Simulation summary

With r2SCAN+rVV10, we obtain for NiGa$_2$Se$_4$ in P$\bar{3}$m1, no. 164 (calculated at 600 K) a 100 × F$_{cubic}$/F$_{harmonic}$ at classical thermal displacements of 26, a percentage contribution of four-phonon processes to the scattering of heat-carrying phonons of 9 and an off-diagonal contribution to lattice thermal conductivity in percent of 2.
Calculations on Au$_2$SnSb in R$\bar{3}$m, no. 166 with PBEsol yield a B$_0$ of 91 GPa.
Calculations on CdZn3O4 in P3m1 with r2SCAN yield a mean Cd Bader volume of 16.1 Å3, a mean Zn Bader volume of 10.8 Å3 and a mean O Bader volume of 13.5 Å3.
With r2SCAN+rVV10, we obtain for TlAg$_2$TeBr$_8$ in P2/m, no. 10 a hyperbolic spectral bandwidth Δ(ħω) of 0.36 eV and a mean interband ε″ (800–2500 nm) of 1.9.
Calculations on Y$_5$Ta$_2$O$_{12}$ in C2/m, no. 12 with r2SCAN yield a PDOS(E$_F$) of yttrium 4d orbitals per eV per atom of Y of 0.008, a PDOS(E$_F$) of tantalum 5d orbitals per eV per atom of Ta of 0.42 and a PDOS(E$_F$) of oxygen 2p orbitals per eV per atom of O of 0.023.
Calculations on titanium monosilicide in Cmcm, no. 63 with r2SCAN yield a percent expansion of the a axis for 1% volume expansion of 0.44, a percent change in lattice parameter b per 1% change in volume of 0.29 and a percent c-axis strain at 1% volumetric strain of 0.27.
Calculations on AsSe2 in C2 with r2SCAN+rVV10 yield a B$_0$ of 19 GPa.
Calculations on Li$_3$Lu$_2$ScPt$_3$Sn$_3$ in Imm2, no. 44 with r2SCAN yield a density of 10.60 g/cc, an average nearest-neighbor distance of 2.812 angstrom, a cell length a of 4.645 angstrom, a unit-cell parameter b of 13.94 angstrom, a cell length c of 6.571 angstrom and a mean distance between the Sn site and its first-shell neighbors of 2.932 angstrom.
Calculations on YPdZn in Pnma, no. 62 with r2SCAN yield a plasma energy of 3.98 eV, a root-mean-square Fermi velocity of 5.02 ×10⁵ m/s, a product of electrical resistivity ρ and carrier mean free path λ of 16.7 ×10⁻¹⁶ Ω m², an ω$_p$,min of 2.51 eV, a maximum plasma energy ħω_p of 4.99 eV and a best-axis ρλ of 10.3 ×10⁻¹⁶ Ω m².
With PBEsol, we obtain for ordered Cd$_2$BeS$_{0.5}$Te$_{2.5}$ in P3m1, no. 156 a frequency of the lowest Γ-point optical mode (negative values denote imaginary frequencies) of -120.7 cm-1.
Calculations on the CrCoSi (100) surface in Pnma, no. 62 (Cr termination above Co) with r2SCAN yield an outward shift δz of outer Cr atoms with respect to mid-slab of -0.12 angstrom.
Calculations on the Ce$_3$Mn$_4$Pb$_4$ (101) surface in Immm, no. 71 with RPBE yield an oxygen adsorption energy calculated with the RPBE functional of -2.25 eV, a nitrogen adsorption energy calculated with the RPBE functional of -1.78 eV and a RPBE adsorption energy difference E$_{ads}$(N) − E$_{ads}$(O) of 0.471 eV.
Calculations on holes in the valence band of AgCuCdGeSe$_4$ in I$\bar{4}$, no. 82 with r2SCAN with spin–orbit coupling (remark: The undoped crystal's own electrons and holes change the coefficient by 10 μV/K or more up to 10¹⁸ per cm³ at 300 K, up to 10¹⁹ at 600 K and up to 10²⁰ at 900 K, and the second set's often at heavier doping and lower temperature too. Those values, of which some even have their sign reversed, hang on the gap, and on giving electrons and holes the same relaxation time. r2SCAN usually makes a gap too narrow. HSE06 gives these bands a gap of 0.76 eV) yield a maximum PF/τ at room temperature with a Seebeck coefficient of at least 100 μV/K in magnitude of 11 ×10¹⁰ W/(m K² s).
With r2SCAN, we obtain for a-Fe$_{70}$Hf$_{20}$W$_{10}$ (at.%) (remark: a learned potential made the glass; some cells are partly ordered) a density of 11.0 g/cc.
With r2SCAN+rVV10 with HSE06 band edges, we obtain for an As antisite on the Sb site in SbAs$_3$Se$_6$ in P2$_1$/m, no. 11 (in the growth environment that most promotes this defect) (remark: further charges may be stable) a formation energy (charge 0, Fermi level at VBM) of 0.03 eV and a formation energy (charge -2, Fermi level at VBM) of 1.78 eV.
With r2SCAN, we obtain for ZnPd$_2$SiO$_5$ in P2/m, no. 10 a ΔE$_f$ of -1.5 eV atom⁻¹.
With WC, we obtain for RbC$_2$N$_2$Br in C2/m, no. 12 ((001) biaxial strain, ε = -2.25%) (remark: doubtful) a V/N of 28 Å³/atom.
Calculations on Au6In2Sb in P-3m1 with r2SCAN yield an optical absorption per unit volume of a small spherical particle in water between 400 and 700 nm of 12 μm²/μm³ and an optical absorption per unit volume of a small spherical particle in water between 700 and 1350 nm of 2.9 μm²/μm³.
Calculations on NaCd$_2$Zn$_2$P$_3$ in R$\bar{3}$m, no. 166 (calculated at 300 K) with r2SCAN yield an ω at 50% κ$_{ph}$ accumulation (100 nm grains) of 69 cm-1 and an ω at 90% κ$_{ph}$ accumulation (100 nm grains) of 132 cm-1.
Calculations on YCoB2 in Pnma with r2SCAN yield an EFG V$_{zz}$ (B) of -0.77 ×10²¹ V/m², a (V$_{xx}$ − V$_{yy}$)/V$_{zz}$ at the B site of 0.33, a magnitude of C$_Q$(B) of 0.758 MHz and a highest nuclear quadrupole resonance frequency of boron of 0.386 MHz.
With r2SCAN, we obtain for Y$_2$Au$_3$Al$_4$Sn in P$\bar{4}$m2, no. 115 a B$_0$ of 102 GPa.
Calculations on Ag$_2$Co$_3$F$_8$ in C2/m, no. 12 with HSE06 yield an electronic dielectric constant of 2.47, a refraction index of 1.57, a birefringence of 0.034, a reflectance R (hν < E$_g$) of 0.049 and an electronic polarizability α$_e$ of 14.3 Å³ per formula unit.
With r2SCAN+D3(BJ), we obtain for C2H6Hg in P21/c (remark: doubtful) an electron effective mass m* of 1.19 m_0.
Calculations on Rb5PdAs2 in P63/mmc with r2SCAN+rVV10 yield a total magnetic moment per atom of 0.0 μB/atom.
Calculations on Cu$_2$AuSiS$_4$ in I$\bar{4}$2m, no. 121 with r2SCAN yield an ε′(633 nm) of 4.6 and an absorptive part ε$_2$ of the complex permittivity for 633 nm light of 0.63.
With r2SCAN, we obtain for CaAuLi in Imm2, no. 44 (fixed CaAuAg cell) (remark: without LO-TO splitting) a highest-frequency Γ mode without LO–TO splitting of 344 cm-1.
Calculations on Nb$_3$AlB$_4$ in Pmmm, no. 47 with r2SCAN (remark: metallic, and in good metals electrons carry most of the heat) yield a Pugh's ratio B/G of 1.78, a compressional wave velocity of 7.90 km s⁻¹, a shear wave velocity of 4.48 km s⁻¹, an average elastic wave velocity v$_m$ of 4.98 km s⁻¹, a Debye temperature of 666 K and a κ$_L$,min of 1.9 W m-1 K-1.
Calculations on Sc5NiZn4 in P4/mmm with r2SCAN yield an optical absorption per unit volume of a small spherical particle in water between 400 and 700 nm of 18 μm²/μm³ and an optical absorption per unit volume of a small spherical particle in water between 700 and 1350 nm of 9.1 μm²/μm³.
Calculations on NbPt$_2$ in Cmcm, no. 63 with PBEsol (remark: doubtful: this method may have relaxed the cell to another structure than the given one) yield a room-temperature resistivity of 30 uOhm cm.
Calculations on ScHfZn$_6$ in Amm2, no. 38 with r2SCAN yield a 3d orbital population per Sc atom (occupied states) of 2.4, a band center ε_3d − E$_F$ of occupied Sc states of -1.74 eV, a 5d orbital population per Hf atom (occupied states) of 4.0, a band center ε_5d − E$_F$ of occupied Hf states of -2.04 eV, a 3d orbital population per Zn atom (occupied states) of 9.9 and a band center ε_3d − E$_F$ of occupied Zn states of -7.53 eV.
Calculations on silver aluminium diselenide in P$\bar{4}$m2, no. 115 with r2SCAN+rVV10 shifted to the HSE06 gap yield a zero-frequency electronic refractive index of 2.45, an electronic dielectric constant of 5.98, an index of refraction n for 589 nm light of 2.64, a zero-frequency electronic birefringence Δn(0) of 0.100, a refractive-index anisotropy at 589 nm of 0.085 and a direct absorption onset at α = 1 μm⁻¹ of 1.90 eV. Experiment gives AgAlSe2 (chalcopyrite, I-42d) a refractive index of 2.47.
Calculations on Mn$_2$ZrWO$_8$ in Cmmm, no. 65 with r2SCAN+U yield a V/N of 12 Å³/atom.